Calculations on N on O's site in MoO3 [P63/m] (site 6h at 0.5 0.42 0.25) with r2SCAN with HSE06 band edges yield a (3+/2+) level's depth below the conduction band minimum of 3.69 eV, a (2+/+) level relative to the valence band maximum of 1.48 eV, a (2+/+) level's depth below the conduction band minimum of 2.84 eV, a (+/−) level relative to the valence band maximum of 2.23 eV and a (+/−) level's depth below the conduction band minimum of 2.10 eV.